DFT results

According to PBE, hafnium germanate (No. 113) has a unit cell volume of 135.1 Å³ and a number of formula units Z of 2.

At the LDA level, VZn2Ga (No. 123) shows a volume of the conventional unit cell (Z = 1) of 52.01 Å³ and a volume per atom of 13.00 Å³.

According to r²SCAN, Cr4Mn2Ga3N3 (No. 15) has a volume of the conventional unit cell (48 atoms) of 566.4 Å³.

According to r²SCAN, PtAuTeO6 (C2/c) has a unit cell volume (36 atoms) of 459.4 Å³.

According to PBEsol, CdMg2S3 (No. 8) has a cell volume of 279.2 Å³ and a number of atoms in the cell of 12.

According to r2SCAN+rVV10+SOC, BaZn2Ni (R-3m) has a unit-cell volume (hexagonal axes, Z = 3) of 264.8 Å³.

According to r2SCAN+D3(BJ), In3GaTe4 (No. 6) has a unit cell volume of 275.6 Å³ and a number of formula units Z of 1.

At the r²SCAN level, TlSe-type thallium indium diselenide shows a cell volume V (Z = 4) of 461.6 Å³.